Computed values

We ran r2SCAN meta-GGA on the (112) surface of WMn2B4 in Immm (ending in B over MnB) and found that its site-projected magnetic moment of the outermost Mn atoms is 2.89 μB.

When the (001) surface of CaCuO2 in Cmmm (ending in half a plane of Ca over CuO2) is calculated with r2SCAN meta-GGA (remark: The ionisation energy lies outside the usual range, so it may be wrong), the site-projected magnetic moment of the outermost Cu atoms is 0.53 μB.

We ran r²SCAN+rVV10 on the (01-1) surface of C30H26Cu3N4O10 in P-1 (ending in H (out of CH) over H (out of CH2), half a plane of H, C, C (out of CH) and 2 H) and found that its site-projected magnetic moment of the outermost Cu atoms is 0.64 μB.

We ran r²SCAN+U on the (100) surface of KV(SO4)2 in C2/m (ending in O over O) and found that its site-projected magnetic moment of the outermost V atoms is 1.54 μB.

When the CoCr₂Se₄ (201̄) surface in C2/m, No. 12 (outermost layer Se, subsurface Cr) is calculated with r2SCAN meta-GGA, the site-projected magnetic moment of the outermost Cr atoms is 2.74 μB and the site-projected magnetic moment of the outermost Co atoms is 2.34 μB.

We ran r²SCAN+U on the BaSrMnWO₆ (110) surface in F4̄3m, No. 216 (outermost layer 2 O, subsurface BaSrMnWO₂) and found that its site-projected magnetic moment of the outermost Mn atoms is 3.94 μB.

When the (110) surface of Co3V2O8 in Cmc21 (ending in O over half a plane of O and CoVO) is calculated with r²SCAN+U, the site-projected magnetic moment of the outermost Co atoms is 2.47 μB.

When the Co₂TiSi (100) surface in Fm3̄m, No. 225 (outermost layer a half layer of Co, subsurface TiSi) is calculated with r2SCAN meta-GGA, the site-projected magnetic moment of the outermost Co atoms is 1.10 μB.

When the MgV₄O₁₀ (001) surface in P1̄, No. 2 (outermost layer O, subsurface V) is calculated with r²SCAN+U, the site-projected magnetic moment of the outermost V atoms is 0.02 μB.

When the inverse spinel CuGa₂O₄ (001) surface in Imma, No. 74 (outermost layer a half layer of Ga, subsurface 2 O) is calculated with r2SCAN meta-GGA, the site-projected magnetic moment of the outermost Cu atoms is 0.66 μB.

We ran r2SCAN meta-GGA on the La₂₁Mn₈Sn₇C₁₂ (110) surface in Fm3̄m, No. 225 (outermost layer 2 Sn, subsurface 2 La and 5 La) and found that its site-projected magnetic moment of the outermost Mn atoms is 2.83 μB.

We ran r2SCAN meta-GGA on the (012) surface of NiCu in Pmmn (ending in NiCu over NiCu) and found that its site-projected magnetic moment of the outermost Ni atoms is 0.72 μB.

We ran r2SCAN meta-GGA on the (001) surface of Ni2Pt in C2/m (ending in half a plane of Ni over Pt) and found that its site-projected magnetic moment of the outermost Ni atoms is 1.01 μB and its site-projected magnetic moment of the outermost Pt atoms is 0.39 μB.

When the La₅Ir₂O₁₂ (100) surface in C2/m, No. 12 (outermost layer 2 La, subsurface 4 O) is calculated with r2SCAN meta-GGA, the site-projected magnetic moment of the outermost Ir atoms is 0.57 μB.

We ran r2SCAN meta-GGA on the ZrAg₂ (001) surface in I4/mmm, No. 139 (outermost layer Ag, subsurface Zr) and found that its site-projected magnetic moment of the outermost Zr atoms is 0.39 μB.

We ran r2SCAN meta-GGA on the C15 Laves phase CeIr₂ (110) surface (outermost layer a half layer of Ir, subsurface CeIr) and found that its site-projected magnetic moment of the outermost Ce atoms is 0.69 μB.

We ran r2SCAN meta-GGA on the MnPtSb (110) surface in F4̄3m, No. 216 (outermost layer MnPtSb, subsurface MnPtSb) and found that its site-projected magnetic moment of the outermost Mn atoms is 4.22 μB.

When the VNiGe (001) surface in Pnma, No. 62 (outermost layer V, subsurface Ge) is calculated with r2SCAN meta-GGA, the site-projected magnetic moment of the outermost V atoms is 2.17 μB.

When the monoclinic double perovskite Sr₂CoWO₆ (101̄) surface (outermost layer O, subsurface O and O) is calculated with r²SCAN+U, the site-projected magnetic moment of the outermost Co atoms is 2.46 μB.

We ran r²SCAN+U+rVV10 on the Cs₅FeO₄ (100) surface in P2₁/c, No. 14 (outermost layer Cs, subsurface O and Cs) (remark: The ionisation energy lies outside the usual range, so it may be wrong) and found that its site-projected magnetic moment of the outermost Fe atoms is 3.70 μB.

When the ScFe₆Ge₆ (0001) surface in P6/mmm, No. 191 (outermost layer a half layer of Ge, subsurface Ge) is calculated with r2SCAN meta-GGA, the site-projected magnetic moment of the outermost Fe atoms is 2.73 μB.

When the Ti₄O₃N (110) surface in Pm3̄m, No. 221 (outermost layer a half layer of Ti₂O₂, subsurface Ti₂ON) is calculated with r2SCAN meta-GGA, the site-projected magnetic moment of the outermost Ti atoms is 0.08 μB.

When the (111) surface of Gd2Ti2O7 in C2/m (ending in O over GdO) is calculated with r2SCAN meta-GGA, the site-projected magnetic moment of the outermost Gd atoms is 6.82 μB.

When the Sr₅Co₂N₄ (110) surface in P4/ncc, No. 130 (outermost layer a half layer of Sr, subsurface CoN₂) is calculated with r2SCAN meta-GGA, the site-projected magnetic moment of the outermost Co atoms is 2.03 μB.